Calculated properties

Zr(H2PO4)(PO4)·2H2O (P21) was studied in r²SCAN+rVV10, where its electrons per atom (filled shells, Zr 4d) equals 1.7, its band centre from the valence band top (filled shells, Zr 4d) equals -3.83 eV, its electrons per atom (filled shells, H 1s) equals 0.4, its band centre from the valence band top (filled shells, H 1s) equals -6.62 eV, its electrons per atom (filled shells, P 3p) equals 1.0 and its band centre from the valence band top (filled shells, P 3p) equals -5.14 eV.